DFT results

Ba3MgO (space group Pm-3m) by MS0 → volume of the conventional unit cell (Z = 1) 175.2 Å³
rock-salt TiC (space group Fm-3m) by GGA-PBEsol → volume of the conventional unit cell (Z = 4) 79.13 Å³
Zr$_{2}$PdH$_{2}$ (space group I4/mmm, no. 139) by SevenNet-0 (machine-learned potential) → volume of the conventional unit cell (10 atoms) 131.2 Å³, volume per atom 13.12 Å³
In$_{3}$Al$_{2}$Sb$_{3}$As$_{2}$ (space group R3m, no. 160) by PET-OMat-S (machine-learned potential) → volume of the conventional unit cell (hexagonal axes) 934.1 Å³, number of formula units Z 3, volume per atom 31.14 Å³
SnCdS2 (space group P-6m2) by rev-vdW-DF2 → volume of the conventional unit cell 246.9 Å³, number of atoms in the cell 8
oP10-chromium tetraboride by PET-OMat-S (machine-learned potential) → volume of the conventional unit cell 73.78 Å³, number of formula units Z 2, volume per atom 7.378 Å³
bromosilane (space group Pmn2$_{1}$, no. 31) by PET-MAD-S 1.6+D3(BJ) (machine-learned potential) → volume of the conventional unit cell (10 atoms) 190.5 Å³
MgScAuCu (space group F-43m, no. 216) by HSE → volume of the conventional unit cell 280.5 Å³, number of atoms in the cell 16